When Sr2RuRh3Si4 in P-4m2, No. 115 is calculated with r²SCAN, the plasma frequency is 3.76 eV, the rms Fermi velocity is 5.77 ×10⁵ m/s, the resistivity times mean free path is 21.1 ×10⁻¹⁶ Ω m², the lowest plasma frequency is 3.39 eV, the highest plasma frequency is 4.41 eV and the resistivity times mean free path along best axis is 18.5 ×10⁻¹⁶ Ω m².